{"formula": "Pd5AuP", "sg": "P4/mmm", "xc": "DFT-r2SCAN", "unit cell volume [Å³]": 107.6, "number of formula units Z": 1}
{"formula": "LiBeSb", "sg": "F-43m", "xc": "MS0", "unit cell volume [Å³]": 215.3, "number of atoms in the cell": 12}
{"formula": "In3GaPSb3", "sg": "Pmm2", "xc": "DFT-PBEsol", "unit cell volume [Å³]": 245.1, "number of formula units Z": 1}
{"formula": "LaMn2SnBi5", "sg": "R3m", "xc": "r²SCAN+rVV10", "unit cell volume (hexagonal axes, Z = 6) [Å³]": 1588}
{"formula": "La2Rh3Ir3B4", "sg": "P6/mmm", "xc": "DFT-r2SCAN", "unit cell volume [Å³]": 165.5, "number of atoms in the cell": 12}
{"formula": "BaCd2P2", "sg": "P-3m1", "xc": "DFT-PBE", "unit cell volume [Å³]": 130.4, "number of formula units Z": 1, "volume per atom [Å³]": 26.08}
{"formula": "Sc3GaAlN5", "sg": "Imm2", "xc": "DFT-HSE06", "unit cell volume [Å³]": 207.9, "number of formula units Z": 2}
{"formula": "TaV4Mo", "sg": "Cmmm", "xc": "DFT-HSE06", "unit cell volume (12 atoms) [Å³]": 172.1, "volume per atom [Å³]": 14.35}
{"formula": "HgCd3Se3Te", "sg": "P3m1", "xc": "PET-OMat-S (machine-learned potential)", "unit cell volume (8 atoms) [Å³]": 253.1}
{"formula": "Hf2Si3Ge5", "sg": "R3m", "xc": "PET-MAD-S 1.6 (machine-learned potential)", "unit cell volume (hexagonal axes, 30 atoms) [Å³]": 715.9}
{"formula": "Al5Bi3Se3", "sg": "Pmm2", "xc": "PBEsol+D3(BJ)", "unit cell volume [Å³]": 309.9, "number of atoms in the cell": 11, "volume per atom [Å³]": 28.17}
{"formula": "magnesium metasilicate", "sg": "C2/m", "xc": "SevenNet-l3i5 (machine-learned potential)", "unit cell volume (Z = 4) [Å³]": 206.7, "volume per atom [Å³]": 10.34}
{"formula": "Cd2P3Cl", "sg": "C2/c", "xc": "DFT-PBEsol", "unit cell volume [Å³]": 526.8, "number of formula units Z": 4}
{"formula": "TiVO4", "sg": "P-421m", "xc": "DFT-PBEsol", "unit cell volume (Z = 2) [Å³]": 119.8}
{"formula": "Zr4GaZnC2", "sg": "P-6m2", "xc": "HSE03", "unit cell volume (8 atoms) [Å³]": 136.6, "volume per atom [Å³]": 17.08}
{"formula": "SrTiP2O8", "sg": "C2/m", "xc": "PET-OMat-S (machine-learned potential)", "unit cell volume (Z = 2) [Å³]": 323.5}
{"formula": "yttrium orthoscandate", "sg": "Pm-3m", "xc": "SevenNet-0 (machine-learned potential)", "unit cell volume [Å³]": 65.07, "number of atoms in the cell": 5}
{"formula": "Sc2SiSe5", "sg": "P-1", "xc": "r²SCAN+rVV10", "unit cell volume (32 atoms) [Å³]": 768.6}
{"formula": "Al8GaSi", "sg": "P1", "xc": "DFT-HSE06", "unit cell volume [Å³]": 161.2, "number of formula units Z": 1, "volume per atom [Å³]": 16.12}
{"formula": "HfZr2O", "sg": "Pnna", "xc": "DFT-r2SCAN", "unit cell volume [Å³]": 284.8, "number of formula units Z": 4}
{"formula": "PtAgCu3", "sg": "R3m", "xc": "DFT-HSE06", "unit cell volume (hexagonal axes) [Å³]": 208.2, "number of atoms in the cell": 15}
{"formula": "Ca16La7Sb8AsO48", "sg": "P1", "xc": "r²SCANh", "unit cell volume [Å³]": 1109, "number of formula units Z": 1}
{"formula": "CaLaAgSe3", "sg": "P21/m", "xc": "DFT-r2SCAN", "unit cell volume (Z = 2) [Å³]": 325.9}
{"formula": "Ga2PAs", "sg": "P3m1", "xc": "DFT-PBE", "unit cell volume (4 atoms) [Å³]": 88.90}